First-principles data

According to PET-OMat-S (machine-learned potential), CuTi4C2Sb (P-6m2) has a cell volume V (Z = 1) of 112.5 Å³.
At the PET-OMAD-S (machine-learned potential) level, chalcopyrite ZnSiP2 (I-42d) shows a cell volume (Z = 4) of 299.5 Å³.
According to r²SCAN, Cu3Co4Ge2 (P-3m1) has a cell volume V (9 atoms) of 103.2 Å³.
At the rev-vdW-DF2 level, LiYBr4 (P2/m) shows a unit-cell volume (Z = 1) of 176.2 Å³ and a volume per atom of 29.36 Å³.
At the PET-OMat-S (machine-learned potential) level, AlAgRuTa (I-4m2) shows a unit cell volume of 127.9 Å³ and a number of atoms in the cell of 8.
According to GGA-PBEsol, Sn3TiSe8 (R-3m) has a unit cell volume (hexagonal axes) of 907.1 Å³ and a number of atoms in the cell of 36.
According to GGA-PBE, BiLu2O4I (Cmcm) has a cell volume V (Z = 4) of 543.7 Å³.
According to r²SCAN+D4, IrTe6Cl3 (R-3c) has a volume of the conventional unit cell (hexagonal axes, 60 atoms) of 1768 Å³.
At the r²SCAN level, pseudobrookite-type TiSc2O5 shows a cell volume (Z = 4) of 399.7 Å³ and a volume per atom of 12.49 Å³.
At the SevenNet-0 (machine-learned potential) level, TiMoCr2C2 (P4mm) shows a conventional cell volume (6 atoms) of 64.77 Å³ and a volume per atom of 10.80 Å³.
According to r²SCAN, Cs2GeF6 (Fm-3m) has a volume of the conventional unit cell of 725.4 Å³, a number of formula units Z of 4 and a volume per atom of 20.15 Å³.
According to r²SCAN+rVV10, HfAgCsCl6 (P-31c) has a cell volume (Z = 2) of 604.1 Å³.
At the GGA-PBEsol level, ScYLi2Te4 (Cmmm) shows a conventional cell volume of 414.1 Å³, a number of formula units Z of 2 and a volume per atom of 25.88 Å³.
At the DFT-LDA level, Ga5IrTa3 (P-62m) shows a unit cell volume of 137.2 Å³ and a number of formula units Z of 1.
According to r²SCAN, Sn3Si (Pmma) has a unit-cell volume of 248.5 Å³ and a number of formula units Z of 2.
At the r²SCAN level, stannite ZnAg2SiSe4 shows a conventional cell volume (Z = 2) of 386.0 Å³.
At the PET-OMAD-S (machine-learned potential) level, CdMg (Pmma) shows a unit cell volume of 81.91 Å³ and a number of formula units Z of 2.
At the MACE-MPA-0 (machine-learned potential) level, In3YO6 (Pc) shows a unit cell volume of 264.1 Å³ and a number of formula units Z of 2.
At the GGA-PBEsol level, Fe4LaCaGe4 (P4/mmm) shows a cell volume of 163.6 Å³ and a number of atoms in the cell of 10.
According to GGA-PBE, SnCd2O4 (Pbam) has a unit-cell volume of 184.0 Å³ and a number of formula units Z of 2.
According to PET-MAD-S 1.6 (machine-learned potential), LaKFr2I6 (Fm-3m) has a unit cell volume of 2218 Å³ and a number of atoms in the cell of 40.
At the HSE level, CaB2Se4 (I4/m) shows a cell volume V of 310.8 Å³, a number of formula units Z of 2 and a volume per atom of 22.20 Å³.
According to r²SCAN, SnIrZr (P-62m) has a conventional cell volume (9 atoms) of 173.7 Å³ and a volume per atom of 19.30 Å³.
At the r²SCAN+rVV10 level, NiBa3 (Cmmm) shows a unit cell volume (8 atoms) of 380.4 Å³ and a volume per atom of 47.55 Å³.